1. CaPd3P [Aea2], (100) surface, ending in half a plane of Ca over Pd: r²SCAN specific surface energy 1.36 J m⁻²
2. Ag3La2Mg5 [Cmc2_1, #36]: r²SCAN mean Bader basin volume V_Bader of La 26.8 Å^3, mean Bader basin volume V_Bader of Mg 11.1 Å^3, mean Bader basin volume V_Bader of Ag 43.3 Å^3
3. MnIrTe4 [P-3m1]: r²SCAN density 8.04 g cm⁻³, formation energy with respect to competing phases 53 meV per atom, cohesive energy of the solid 3.59 eV per atom, density of states at the Fermi energy 0.38 per eV per atom
4. zinc-blende TeZn, N–Cl defect pair (N_Te–Cl_Te): HSE (remark: the host may rearrange around Cl_Te–N_Te(-2)) metastable trap level E_t − E_v (-1/-2) 1.68 eV, metastable trap depth E_c − E_t (-1/-2) 0.56 eV
5. LiUO2(BO3) [P21/c], at 300 K: r²SCAN median group velocity v_g of the heat carriers in the most thermally resistive direction 1.7 km/s, median lifetime of phonons carrying heat along the worst-conducting direction 23 ps
6. AuClTe2 [Cmcm, #63], (010) face, Cl termination above 2 Te: r2SCAN+rVV10 half the trace of the surface stress tensor (tensile positive) 0.5 N/m
7. Cd3HgS2SeTe [Cm, #8]: GGA-PBEsol (remark: doubtful: the gap is so narrow that the bands may be crossed or inverted) theoretical band-gap energy 0.03 eV
8. monoclinic Bi2Se3O10(11-1)/rhombohedral LiTaO3(11-20): r2SCAN+rVV10 minimum interfacial distance 2.04 Å